Calculated properties

Crystal  Space group  Case  Functional  Remark  Result
Y2RhGe  Amm2, #38  -  PBEsol  -  incompressibility 93 GPa
Rb4NaTl3Br8  R-3m, #166  -  r2SCAN+rVV10  -  valence-band hole effective mass within the ab plane 2.6 m0; hole effective mass along the c axis 5.4 m0
HfPt2Ni  P4/mmm, #123  -  MACE-MPA-0 (machine-learned potential)  -  lowest q = 0 optical phonon frequency ν_opt (minus sign if imaginary) 119.5 cm⁻¹
Zr2Bi  I4/mmm  -  PET-MAD-S 1.6 (machine-learned potential)  -  lowest q = 0 optical phonon frequency ν_opt (minus sign if imaginary) 55.06 cm⁻¹
4H-SiC  -  N–O complex (N(C)–O(i))  r²SCAN  -  (+/-) defect level above the top of the valence band 1.41 eV
ZnBeGe2N4  I-4  holes  r2SCAN with spin–orbit coupling  -  thermoelectric power at 900 K and a carrier density of 1e+18 cm⁻³ 792 μV K⁻¹; thermoelectric power at 900 K and a carrier density of 1e+19 cm⁻³ 594 μV K⁻¹; thermoelectric power at 900 K and a carrier density of 1e+20 cm⁻³ 398 μV K⁻¹; thermoelectric power at 900 K and a carrier density of 1e+21 cm⁻³ 215 μV K⁻¹
HfZr2Ru3  P4/mmm  -3% uniaxial strain along [001]  OFR2  -  electronic DOS in a window of about ±0.2 eV centered on the Fermi energy 0.292 states/eV per atom; E_strained − E_unstrained 16.66 meV per atom; stress along the uniaxial loading direction (positive for tension) -10.40 GPa
MnSi3P3  P2_1, #4  -  HSE06  -  computed smallest direct band-gap energy Eg,dir 0.82 eV
La2SiTe  P4/mmm, #123  -  r2SCAN+rVV10  -  nearest-neighbour bond length d(La–Si) 3.17 Å; nearest-neighbour bond length d(La–Te) 3.17 Å
RbLaIn2Br6  R3, #146  -  r2SCAN with spin–orbit coupling  -  spin splitting of the valence band 15 meV; valence-band spin-splitting strength αv 0.10 eV Å; conduction-electron spin splitting 25 meV
Hf2Co3Si4  Cmce, #64  -  r²SCAN  -  nearest-neighbour bond length d(Co–Si) 2.28 Å; nearest-neighbour bond length d(Hf–Si) 2.74 Å
(101)-oriented DyCoC surface  P4_2/mmc, #131  terminated by half a plane of Co over Dy  r²SCAN  -  tensile surface stress τ averaged over in-plane directions 2.0 N/m
Na2LaTcN4  Pmn2_1, #31  -  r²SCAN  -  average volume of sodium atoms by Bader partitioning 9.2 Å³; average volume of lanthanum atoms by Bader partitioning 22.7 Å³; average volume of technetium atoms by Bader partitioning 12.5 Å³; average volume of nitrogen atoms by Bader partitioning 20.1 Å³
(210)-oriented Ti3WO surface  Pm-3m, #221  -  r²SCAN  -  surface energy per unit area 2.16 J/m2
Mn2ZrGe4O12  P4/nbm  -  r2SCAN+U  -  energy above the convex hull 0.0 meV per atom; crystallographic density Dx 4.97 g/cm^3
YPtGe  Pnma, #62  -  r²SCAN  -  imaginary part of the interband dielectric function at 3 eV 12; imaginary part of the interband dielectric function at 5 eV 9.7
BaMnSn  P4/nmm, #129  -  rev-vdW-DF2  doubtful: it includes the strain energy of another functional's geometry  ΔHf -0.24 eV per atom
TlFePaO5  P-1, #2  -  r2SCAN+U shifted to the HSE06 gap  -  computed absorption threshold measured from the band-gap energy 0.15 eV; optical absorption edge at 10 μm⁻¹ (direct transitions only) 1.33 eV; 589 nm absorption coefficient due to k-conserving transitions 0.52 per μm; ideal PCE at 0.5 μm absorber thickness (direct transitions only) 21.9 %
Ba2NpN3  Cmme  -  r²SCAN  -  ΔHf -1.12 eV per atom
Ag2Al2SeS3  C2, #5  S monovacancy (V(S)), Wyck. 4c, x/a = 0.25, y/b = 0.27, z/c = 0.7  r2SCAN with HSE06 band edges  -  emission bandwidth at room temperature for hole capture by a center of charge -1 0.33 eV
BeSnAsP  I2_12_12_1, #24  -  r²SCAN  -  ΔHf -0.27 eV per atom
Zr8Co2CuNi  P422  -  r²SCAN  -  lowest q = 0 optical phonon frequency ν_opt (minus sign if imaginary) 87.26 cm⁻¹
cubic BaNbO3  -  -  r²SCAN  -  plasma energy (minimum over polarisation directions) 4.67 eV; ratio of the second-largest to the largest principal plasma energy 1; solar absorptance of a flat surface 38 %; visible light transmittance of a film 10 nm thick 97 %; −ε′/ε″ (633 nm) 3.26; reflectance R at λ = 633 nm 74 %
orthorhombic Ca2Si  -  C-for-Si substitution (C(Si)), in the growth limit that most favours this defect  r2SCAN with HSE06 band edges  -  defect formation energy ΔHD,q (q = +2, EF = EV) 1.74 eV; defect formation energy ΔHD,q (q = +1, EF = EV) 1.76 eV; defect formation energy ΔHD,q (q = 0, EF = EV) 1.70 eV